First-principles data

rutile IrO2 by DFT-PBE => conventional cell volume (Z = 2) 65.01 Å³
hexagonal CeRh6Ge4 [P-6m2, #187] by DFT-r2SCAN => unit cell volume 171.4 Å³, number of formula units Z 1
orthorhombic Ca2ScZn3 [Cmmm, #65] by DFT-r2SCAN => unit cell volume 530.4 Å³, number of formula units Z 4, volume per atom 22.10 Å³
tetragonal Cu2PbGeS4 [I-4, #82] by PET-MAD-S 1.6 (machine-learned potential) => volume of the conventional unit cell 347.6 Å³, number of atoms in the cell 16, volume per atom 21.73 Å³
tetragonal CoAu8 [I4/mmm, #139] by DFT-r2SCAN (remark: not the ground state) => cell volume 306.6 Å³, number of formula units Z 2, volume per atom 17.03 Å³
orthorhombic Li2ZnI4 [Cmmm, #65] by PET-OMAD-S+D3(BJ) (machine-learned potential) => unit cell volume 365.3 Å³, number of formula units Z 2
monoclinic ordered Zr0.75Ti0.25Si [Cm, #8] by DFT-HSE06 => cell volume V 268.8 Å³, number of atoms in the cell 16
tetragonal AcAgOS [P4/nmm, #129] by MACE-MPA-0+D3(BJ) (machine-learned potential) => volume of the conventional unit cell 151.5 Å³, number of formula units Z 2
LuInB2O6 [R-3] by MS1 => unit cell volume (hexagonal axes) 331.0 Å³, number of atoms in the cell 30
orthorhombic MoCo2Ru [Pmm2, #25] by DFT-r2SCAN => unit cell volume (4 atoms) 50.12 Å³
tetragonal Ni7Au [P4/mmm, #123] by EAM (force field) => volume of the unit cell (8 atoms) 92.83 Å³, volume per atom 11.60 Å³
Sc3Cu4Si2 [P-62m] by DFT (LDA) => volume of the conventional unit cell 131.5 Å³, number of atoms in the cell 9
Na3Li3TePo2 [Imm2] by PET-MAD-S 1.6 (machine-learned potential) => conventional cell volume 523.2 Å³, number of atoms in the cell 18
BaSrPb2O6 [Imm2] by mBEEF => volume of the conventional unit cell 310.8 Å³, number of formula units Z 2
AuPd2 [Fm-3m] by rSCAN => cell volume 229.2 Å³, number of formula units Z 4, volume per atom 19.10 Å³
orthorhombic AgGaI4 [Pmn21, #31] by r2SCAN+rVV10 => unit-cell volume 451.6 Å³, number of atoms in the cell 12